Calculated properties

Calculations on Ga2 Ni1 Tm1 (Cmcm) with DFT (r2SCAN) yield a permittivity at 633 nm (ε1) of -3.0 and a permittivity at 633 nm (ε2) of 25.
Calculations on a self-trapped electron polaron in C16H10Cl4O6Zn (P-1) with r2SCAN+rVV10 yield a trapping energy of 0.80 eV, a level below conduction band of 2.25 eV, a distortion energy of 1.45 eV and a hopping barrier of 0.54 eV.
With HSE06 + SOC, we obtain for bismuth disulfide (BiS2) (C2/m) a undoped Seebeck coefficient (best conducting, 600 K) of -217 μV/K, a undoped Seebeck coefficient (best conducting, 900 K) of -107 μV/K, a undoped Seebeck coefficient (second, 600 K) of 557 μV/K, a undoped Seebeck coefficient (second, 900 K) of 419 μV/K, a undoped Seebeck coefficient (third, 600 K) of 550 μV/K and a undoped Seebeck coefficient (third, 900 K) of 332 μV/K.
With hybrid DFT (HSE06), we obtain for lithium bismuthide (Li3Bi) (P63/mmc) a density of 4.595 g/cm³, a mean distance to the nearest neighbour of 2.749 Å, a lattice constant a of 4.759 Å, a lattice constant c of 8.468 Å and a mean distance from the Bi site to its 11 nearest neighbours of 2.945 Å. In the lab, Li3Bi (cubic, Fm-3m) shows a density of 5.03 g/cm³ (X-ray).
With DFT (r2SCAN), we obtain for Fe2P-type Pt2Ge (P-62m) a cohesive energy of 5.42 eV per atom.
With r2SCAN + SOC, we obtain for holes in CdSiAsP (Cc) a Seebeck coefficient at 900 K (doping 1e+18 per cm³) of 679 μV/K, a Seebeck coefficient at 900 K (doping 1e+19 per cm³) of 483 μV/K, a Seebeck coefficient at 900 K (doping 1e+20 per cm³) of 300 μV/K and a Seebeck coefficient at 900 K (doping 1e+21 per cm³) of 149 μV/K.
Calculations on Au1 Ir1 La1 Sn2 (P21/m) with DFT (r2SCAN) yield an electrons per atom (filled shells, Au 5d) of 9.6, a band centre from the Fermi level (filled shells, Au 5d) of -4.89 eV, an electrons per atom (filled shells, Sn 5s) of 1.4, a band centre from the Fermi level (filled shells, Sn 5s) of -7.84 eV, an electrons per atom (filled shells, Sn 5p) of 2.7 and a band centre from the Fermi level (filled shells, Sn 5p) of -3.20 eV.
With DFT (r2SCAN), we obtain for C17H14FIO2S (P-1) a r2SCAN gap without the coupling of 2.87 eV.
Calculations on Ta3Ni (P4/mmm) with PBEsol+DMFT yield a largest lasting moment of a d shell in the paramagnet of 0.065 μB, a largest instantaneous moment of a d shell of 1.043 μB and a mass enhancement of the quasiparticles of 1.054.
With DFT (r2SCAN), we obtain for Ca5 S6 Sn1 (C2/m) a hole Frohlich coupling of 4.35, a hole polaron binding of 161 meV and a mean longitudinal polar phonon of 35 meV.
With r2SCAN+rVV10, we obtain for the hexagonal ScB2 (0001)/monoclinic ZnAs2 (010) interface (remark: this method failed a lab check: work of separation) a work of separation of 2.55 J/m².
With PET-MAD-S 1.6 (machine-learned potential), we obtain for HfMoN (P4/nmm) a formation energy of -1.3 eV per atom.